| Compound | Space group | System | expt. | Functional | Energy of formation [eV per atom] |
|---|---|---|---|---|---|
| CsCa(CO3)2 | C2/c | - | - | r2SCAN meta-GGA | -1.94 |
| ZnSn$_x$Ge$_{1-x}$P$_2$ (x = 0.375) | I$\bar{4}$2d | chemically disordered alloy | - | r2SCAN meta-GGA | -0.28 |
| NbTi2Ru3 | P4/mmm | - | - | PET-OMAD-S (machine-learned potential) | -0.56 |
| chalcopyrite LiGaTe2 | I-42d | - | - | HSE06+D3 | -0.71 |
| RbHgAs | P6$_3$/mmc | - | - | r2SCAN meta-GGA | -0.45 |
| Ta$_2$CrRh | P4/mmm | - | - | r2SCAN meta-GGA | -0.25 |
| ordered Hf$_{0.5}$Ti$_{0.5}$Ga | I4$_1$md | - | - | r2SCAN meta-GGA | -0.52 |
| 8H-silicon carbide | - | - | SiC (3C, F-43m): formation enthalpy -62.7 kJ/mol (298 K) | r2SCAN+rVV10 | -0.32 |
| MoPd$_5$ | Cmmm | - | - | r2SCAN meta-GGA | -0.06 |
| La$_3$AsPSe | C2/c | - | - | DFT (PBEsol) | -1.77 |
| BaSrCdSb2 | Cmc21 | - | - | DFT (PBEsol) | -0.90 |
| YZnSn$_2$ | P4/mmm | - | - | r2SCAN meta-GGA | -0.41 |